DFT results

crystal & space group & theory & K$_{0}$ [GPa] \\
\hline
CaMgNiGa$_{2}$ & No. 123 & PET-OMat-S (machine-learned potential) & 57 \\